Simulation summary

tetragonal calcium gallium germanide (Ca₅GaGe₂) in I4/mcm, #140 was studied in r²SCAN, where its electrons per atom (filled shells, Ge 4p) equals 4.0 and its band centre from the Fermi level (filled shells, Ge 4p) equals -1.67 eV.

monoclinic Y₄GaBi intermetallic in C2/c, #15 was studied in r²SCAN, where its electrons per atom (filled shells, Bi 6s) equals 1.6, its band centre from the Fermi level (filled shells, Bi 6s) equals -11.36 eV, its electrons per atom (filled shells, Bi 6p) equals 3.8 and its band centre from the Fermi level (filled shells, Bi 6p) equals -3.01 eV.

Within r²SCAN+rVV10, triclinic Sc(NH₃)₂Cl₃ in P-1, #2 is found to have an electrons per atom (filled shells, Sc 3d) of 1.2, a band centre from the valence band top (filled shells, Sc 3d) of -1.74 eV, an electrons per atom (filled shells, N 2p) of 4.3, a band centre from the valence band top (filled shells, N 2p) of -4.37 eV, an electrons per atom (filled shells, H 1s) of 0.4 and a band centre from the valence band top (filled shells, H 1s) of -5.70 eV.

trigonal ordered Hf₀.₂₅Ti₀.₇₅Sb₀.₅As₀.₅ in P3m1, #156 was studied in r²SCAN, where its electrons per atom (filled shells, Hf 5d) equals 3.2, its band centre from the Fermi level (filled shells, Hf 5d) equals -3.05 eV, its electrons per atom (filled shells, Ti 3d) equals 3.0, its band centre from the Fermi level (filled shells, Ti 3d) equals -2.17 eV, its electrons per atom (filled shells, Sb 5s) equals 1.6 and its band centre from the Fermi level (filled shells, Sb 5s) equals -9.86 eV.

Within r²SCAN+U, triclinic Co₃Cr₄(PO₄)₆ in P-1, #2 is found to have an electrons per atom (filled shells, Co 3d) of 7.2, a band centre from the valence band top (filled shells, Co 3d) of -2.62 eV, an electrons per atom (filled shells, Cr 3d) of 4.0, a band centre from the valence band top (filled shells, Cr 3d) of -2.56 eV, an electrons per atom (filled shells, P 3p) of 1.0 and a band centre from the valence band top (filled shells, P 3p) of -6.07 eV.

rhombohedral silver palladium telluride (Ag₃Pd₃Te₈) in R-3m, #166 was studied in r²SCAN+rVV10, where its electrons per atom (filled shells, Te 5p) equals 4.3 and its band centre from the Fermi level (filled shells, Te 5p) equals -3.20 eV.

Within r²SCAN, tetragonal NbRhGa₂ intermetallic in P4/mmm, #123 is found to have an electrons per atom (filled shells, Ga 4p) of 2.1 and a band centre from the Fermi level (filled shells, Ga 4p) of -4.10 eV.

monoclinic Ba₄Pd₂Bi₅ intermetallic in P2/m, #10 was studied in r²SCAN+rVV10, where its electrons per atom (filled shells, Bi 6p) equals 3.9 and its band centre from the Fermi level (filled shells, Bi 6p) equals -2.17 eV.

Within r²SCAN, tetragonal LaIrPF in P4/nmm, #129 is found to have an electrons per atom (filled shells, La 5d) of 1.6, a band centre from the Fermi level (filled shells, La 5d) of -3.74 eV, an electrons per atom (filled shells, La 4f) of 0.2, a band centre from the Fermi level (filled shells, La 4f) of -2.70 eV, an electrons per atom (filled shells, Ir 5d) of 7.7 and a band centre from the Fermi level (filled shells, Ir 5d) of -4.13 eV.

SnSeS in P63mc was studied in r²SCAN+rVV10, where its electrons per atom (filled shells, Sn 5s) equals 1.2, its band centre from the valence band top (filled shells, Sn 5s) equals -7.52 eV, its electrons per atom (filled shells, Sn 5p) equals 2.0, its electrons per atom (filled shells, Se 4p) equals 4.4, its band centre from the valence band top (filled shells, Se 4p) equals -1.84 eV and its electrons per atom (filled shells, S 3p) equals 4.5.

orthorhombic barium zinc gallium germanide (BaZnGa₂Ge) in Imm2, #44 was studied in r²SCAN, where its electrons per atom (filled shells, Ga 4p) equals 2.5, its band centre from the Fermi level (filled shells, Ga 4p) equals -3.38 eV, its electrons per atom (filled shells, Ge 4s) equals 1.5, its band centre from the Fermi level (filled shells, Ge 4s) equals -8.65 eV, its electrons per atom (filled shells, Ge 4p) equals 3.4 and its band centre from the Fermi level (filled shells, Ge 4p) equals -2.92 eV.

Within r²SCAN, orthorhombic BaLaIn₆ intermetallic in Pmm2, #25 is found to have an electrons per atom (filled shells, Ba 5p) of 5.9, a band centre from the Fermi level (filled shells, Ba 5p) of -13.74 eV, an electrons per atom (filled shells, La 5d) of 2.2, a band centre from the Fermi level (filled shells, La 5d) of -1.84 eV, an electrons per atom (filled shells, La 4f) of 0.1 and a band centre from the Fermi level (filled shells, La 4f) of -1.07 eV.

cubic palladium gallium antimonide (PdGaSb) in F-43m, #216 was studied in r²SCAN, where its electrons per atom (filled shells, Pd 4d) equals 9.3, its band centre from the Fermi level (filled shells, Pd 4d) equals -3.97 eV, its electrons per atom (filled shells, Ga 4s) equals 1.3, its band centre from the Fermi level (filled shells, Ga 4s) equals -6.20 eV, its electrons per atom (filled shells, Ga 4p) equals 1.9 and its electrons per atom (filled shells, Sb 5s) equals 1.6.

Within r²SCAN+rVV10, monoclinic indium bismuth telluride (In₃BiTe) in P2₁/m, #11 is found to have an electrons per atom (filled shells, In 5s) of 1.5, a band centre from the Fermi level (filled shells, In 5s) of -4.46 eV, an electrons per atom (filled shells, In 5p) of 1.5, an electrons per atom (filled shells, Bi 6s) of 1.7, a band centre from the Fermi level (filled shells, Bi 6s) of -10.69 eV and an electrons per atom (filled shells, Bi 6p) of 3.2.

Within r²SCAN+U+rVV10, MnI2·2H2O in C2/m is found to have an electrons per atom (filled shells, Mn 3d) of 5.2, a band centre from the valence band top (filled shells, Mn 3d) of -3.36 eV, an electrons per atom (filled shells, O 2p) of 5.1, a band centre from the valence band top (filled shells, O 2p) of -5.94 eV, an electrons per atom (filled shells, H 1s) of 0.4 and a band centre from the valence band top (filled shells, H 1s) of -8.59 eV.

Within r²SCAN+rVV10, tetragonal thallium lanthanum chloride (Tl₅LaCl₈) in I-4, #82 is found to have an electrons per atom (filled shells, Tl 6s) of 1.9, a band centre from the valence band top (filled shells, Tl 6s) of -3.02 eV, an electrons per atom (filled shells, Tl 6p) of 0.8, an electrons per atom (filled shells, La 5d) of 1.5, an electrons per atom (filled shells, La 4f) of 0.2 and a band centre from the valence band top (filled shells, La 4f) of -1.63 eV.

LaMgAgZn in F-43m was studied in r²SCAN, where its electrons per atom (filled shells, La 5d) equals 3.2, its band centre from the Fermi level (filled shells, La 5d) equals -1.63 eV, its electrons per atom (filled shells, La 4f) equals 0.1, its band centre from the Fermi level (filled shells, La 4f) equals -1.64 eV, its electrons per atom (filled shells, Ag 4d) equals 9.8 and its band centre from the Fermi level (filled shells, Ag 4d) equals -4.93 eV.

Within r²SCAN, orthorhombic Mg(OH)F in Pnma, #62 is found to have an electrons per atom (filled shells, O 2p) of 5.3, a band centre from the valence band top (filled shells, O 2p) of -2.14 eV, an electrons per atom (filled shells, H 1s) of 0.3, a band centre from the valence band top (filled shells, H 1s) of -5.16 eV, an electrons per atom (filled shells, F 2p) of 5.8 and a band centre from the valence band top (filled shells, F 2p) of -3.55 eV.

Within r²SCAN, La5Ni2Ga in I4/mcm is found to have an electrons per atom (filled shells, La 5d) of 2.3, a band centre from the Fermi level (filled shells, La 5d) of -1.50 eV, an electrons per atom (filled shells, La 4f) of 0.2, a band centre from the Fermi level (filled shells, La 4f) of -1.16 eV, an electrons per atom (filled shells, Ni 3d) of 8.8 and a band centre from the Fermi level (filled shells, Ni 3d) of -1.93 eV.

Within r²SCAN+rVV10, tetragonal lanthanum selenide (LaSe₂) in I4/mmm, #139 is found to have an electrons per atom (filled shells, La 5d) of 1.8, an electrons per atom (filled shells, La 4f) of 0.2, a band centre from the Fermi level (filled shells, La 4f) of -2.19 eV, an electrons per atom (filled shells, Se 4p) of 4.4 and a band centre from the Fermi level (filled shells, Se 4p) of -2.99 eV.

Within r²SCAN, rhombohedral Y₈CAs₃S₃ in R-3m, #166 is found to have an electrons per atom (filled shells, Y 4d) of 2.0, an electrons per atom (filled shells, C 2p) of 3.4, a band centre from the Fermi level (filled shells, C 2p) of -2.27 eV, an electrons per atom (filled shells, As 4s) of 1.5, a band centre from the Fermi level (filled shells, As 4s) of -11.23 eV and an electrons per atom (filled shells, As 4p) of 3.9.

Within r²SCAN, hexagonal NbAuZn₄ intermetallic in P6/mmm, #191 is found to have an electrons per atom (filled shells, Nb 4d) of 5.3, a band centre from the Fermi level (filled shells, Nb 4d) of -2.11 eV, an electrons per atom (filled shells, Au 5d) of 9.7, a band centre from the Fermi level (filled shells, Au 5d) of -4.98 eV, an electrons per atom (filled shells, Zn 3d) of 10 and a band centre from the Fermi level (filled shells, Zn 3d) of -7.72 eV.

C11H11N5O7 in Cc was studied in r²SCAN+rVV10, where its electrons per atom (filled shells, N 2p) equals 2.4 and its band centre from the valence band top (filled shells, N 2p) equals -7.06 eV.

Within r²SCAN, SnSb4O12 in I4/mmm is found to have an electrons per atom (filled shells, Sn 5s) of 0.7, a band centre from the valence band top (filled shells, Sn 5s) of -6.99 eV, an electrons per atom (filled shells, Sn 5p) of 0.9, a band centre from the valence band top (filled shells, Sn 5p) of -4.23 eV, an electrons per atom (filled shells, Sb 5s) of 0.7 and a band centre from the valence band top (filled shells, Sb 5s) of -8.44 eV.

Ba3Pd2In9 in Immm was studied in r²SCAN, where its electrons per atom (filled shells, Ba 5p) equals 5.9, its band centre from the Fermi level (filled shells, Ba 5p) equals -13.82 eV, its electrons per atom (filled shells, Pd 4d) equals 9.4, its band centre from the Fermi level (filled shells, Pd 4d) equals -2.76 eV, its electrons per atom (filled shells, In 5s) equals 1.2 and its band centre from the Fermi level (filled shells, In 5s) equals -5.57 eV.

Within r²SCAN+rVV10, monoclinic C₂H₅NaO₆P₂Zn in P2₁/c, #14 is found to have an electrons per atom (filled shells, P 3p) of 1.3, a band centre from the valence band top (filled shells, P 3p) of -4.90 eV, an electrons per atom (filled shells, O 2p) of 5.1 and a band centre from the valence band top (filled shells, O 2p) of -2.60 eV.

Within r²SCAN, Ce2NiGa12 in P4/nbm is found to have an electrons per atom (filled shells, Ce 5d) of 2.2, a band centre from the Fermi level (filled shells, Ce 5d) of -2.80 eV, an electrons per atom (filled shells, Ce 4f) of 1.2, a band centre from the Fermi level (filled shells, Ce 4f) of -0.45 eV, an electrons per atom (filled shells, Ni 3d) of 8.9 and a band centre from the Fermi level (filled shells, Ni 3d) of -2.34 eV.